{"compound": "orthorhombic Li4GeO4", "space_group": "Cmcm", "method": "DFT (r2SCAN)", "average phonon frequency of the Li atoms [cm^-1]": 445, "average phonon frequency of the Ge atoms [cm^-1]": 297, "average phonon frequency of the O atoms [cm^-1]": 450}
{"compound": "BaBiO(BO3)", "space_group": "C2/m", "method": "DFT (r2SCAN)", "average phonon frequency of the Ba atoms [cm^-1]": 94, "average phonon frequency of the Bi atoms [cm^-1]": 108, "average phonon frequency of the B atoms [cm^-1]": 898, "average phonon frequency of the O atoms [cm^-1]": 424}
{"compound": "monoclinic Dy2NiMnO6", "space_group": "P2_1/c", "method": "r2SCAN+U", "average phonon frequency of the Dy atoms [cm^-1]": 135, "average phonon frequency of the Ni atoms [cm^-1]": 241, "average phonon frequency of the Mn atoms [cm^-1]": 354, "average phonon frequency of the O atoms [cm^-1]": 442}
{"compound": "cubic MgZn3S4", "space_group": "P-43m", "method": "DFT (r2SCAN)", "average phonon frequency of the Mg atoms [cm^-1]": 274, "average phonon frequency of the Zn atoms [cm^-1]": 147, "average phonon frequency of the S atoms [cm^-1]": 266}
{"compound": "monoclinic Mn4SiO4(TeO3)Br2", "space_group": "P2_1/m", "method": "r2SCAN+U+rVV10", "average phonon frequency of the Mn atoms [cm^-1]": 181, "average phonon frequency of the Si atoms [cm^-1]": 576, "average phonon frequency of the O atoms [cm^-1]": 451, "average phonon frequency of the Te atoms [cm^-1]": 172, "average phonon frequency of the Br atoms [cm^-1]": 98}
{"compound": "double perovskite La2ZnIrO6", "method": "DFT (r2SCAN)", "mean vibrational frequency [cm^-1]": 291, "θ_D (from mean phonon frequency) [K]": 559, "maximum phonon gap [cm^-1]": 33, "E_ZPE [meV atom⁻¹]": 54.2, "constant-volume specific heat capacity at 298 K [kJ/(kg K)]": 0.327}
{"compound": "alpha-Nb2C", "space_group": "Pnma", "method": "DFT (r2SCAN)", "average phonon frequency of the Nb atoms [cm^-1]": 210, "average phonon frequency of the C atoms [cm^-1]": 594}
{"compound": "trigonal CaAl2Si2", "space_group": "P-3m1", "method": "DFT (r2SCAN)", "average phonon frequency of the Ca atoms [cm^-1]": 163, "average phonon frequency of the Al atoms [cm^-1]": 259, "average phonon frequency of the Si atoms [cm^-1]": 279}
{"compound": "tetragonal SrCu2(BO3)2", "space_group": "I-42m", "method": "DFT (r2SCAN)", "average phonon frequency of the Sr atoms [cm^-1]": 129, "average phonon frequency of the Cu atoms [cm^-1]": 215, "average phonon frequency of the B atoms [cm^-1]": 894, "average phonon frequency of the O atoms [cm^-1]": 489}
{"compound": "Hg3CdS4", "space_group": "Pmn21", "method": "r2SCAN+rVV10", "average phonon frequency of the Hg atoms [cm^-1]": 56, "average phonon frequency of the Cd atoms [cm^-1]": 98, "average phonon frequency of the S atoms [cm^-1]": 242}
{"compound": "La3SbO7", "space_group": "Cmcm", "method": "DFT (r2SCAN)", "average phonon frequency of the La atoms [cm^-1]": 135, "average phonon frequency of the Sb atoms [cm^-1]": 238, "average phonon frequency of the O atoms [cm^-1]": 383}
{"compound": "trigonal BaMg5Sb4", "space_group": "P-3m1", "method": "r2SCAN+rVV10", "average phonon frequency of the Ba atoms [cm^-1]": 84, "average phonon frequency of the Mg atoms [cm^-1]": 197, "average phonon frequency of the Sb atoms [cm^-1]": 101}
{"compound": "CuSn2As3", "space_group": "Cc", "method": "r2SCAN+rVV10", "mean vibrational frequency [cm^-1]": 152, "θ_D (from mean phonon frequency) [K]": 292, "maximum phonon gap [cm^-1]": 0, "E_ZPE [meV atom⁻¹]": 28.3, "constant-volume specific heat capacity at 298 K [kJ/(kg K)]": 0.270}
{"compound": "kesterite-type Cu2ZnGeTe4", "method": "r2SCAN+rVV10", "mean vibrational frequency [cm^-1]": 132, "θ_D (from mean phonon frequency) [K]": 253, "maximum phonon gap [cm^-1]": 15, "E_ZPE [meV atom⁻¹]": 24.5, "constant-volume specific heat capacity at 298 K [kJ/(kg K)]": 0.247}
{"compound": "MnPdTiSe4", "space_group": "Cm", "method": "DFT (r2SCAN)", "average phonon frequency of the Mn atoms [cm^-1]": 143, "average phonon frequency of the Pd atoms [cm^-1]": 105, "average phonon frequency of the Ti atoms [cm^-1]": 199, "average phonon frequency of the Se atoms [cm^-1]": 138}
{"compound": "monoclinic NiCoP4O12", "space_group": "C2/c", "method": "r2SCAN+U", "average phonon frequency of the Ni atoms [cm^-1]": 224, "average phonon frequency of the Co atoms [cm^-1]": 197, "average phonon frequency of the P atoms [cm^-1]": 644, "average phonon frequency of the O atoms [cm^-1]": 537}